Crystal & Space group & Case & Method & Result \\
\hline
GaAl$_{3}$N$_{2}$Bi$_{2}$ & Cmm2 & - & DFT-LDA & formation energy -0.39 eV per atom \\
Na$_{2}$ZrSeO$_{6}$ & R$\bar{3}$ & - & GGA-PBEsol & volume 11.1 Å³ per atom \\
Bi$_{2}$FeO$_{5}$ & P1 & - & r2SCAN+U+rVV10 & theoretical band gap 0.37 eV \\
YSi on top of SiGe (001) & - & - & r2SCAN with HSE06 band edges & electron barrier 0.555 eV; hole barrier 0.480 eV \\
ScMgCo & I4mm & - & r²SCAN & magnetisation 0.089 T; spin polarisation at Fermi level 18 % \\
PbGa$_{2}$Se$_{2}$S$_{2}$ & Cccm & - & r2SCAN+rVV10 shifted to the HSE06 gap & refractive index at 589 nm (along a) 2.95; refractive index at 589 nm (along b) 2.99; refractive index at 589 nm (along c) 2.93 \\
Hf$_{3}$ZrO$_{8}$ & Amm2 & +3% isotropic strain within the (001) plane & GW (G₀W₀@HSE06) & theoretical band gap 5.96 eV \\
Ba$_{2}$Ir$_{4}$Sn$_{3}$Sb & P$\bar{4}$m2 & - & r²SCAN & field gradient Vzz (Ba) 2.46 ×10²¹ V/m²; field gradient's asymmetry (Ba) 0.29; quadrupole coupling size (Ba) 14.0 MHz; highest NQR line (Ba) 7.12 MHz; field gradient Vzz (Sb) -13.1 ×10²¹ V/m²; field gradient's asymmetry (Sb) 0.00 \\
U2O2Cl5 & Cmmm & - & r²SCAN & magnetic moment 0.33 μB per atom \\
β-Ga$_{2}$O$_{3}$ & - & migration of the N interstitial, q=+3 & r²SCAN & migration barrier (along [0 1 0]) 0.66 eV; upper bound on the migration barrier (within the (2 0 -1) plane) 1.86 eV; upper bound on the migration barrier (in all three dimensions) 2.00 eV \\
AgBiIn$_{4}$S$_{8}$ & R3m & - & HSE & theoretical band gap 0.69 eV \\
ZnInAsTe & R3m & (01$\bar{1}$8) slab & r2SCAN+rVV10 & surface energy 0.58 J/m² \\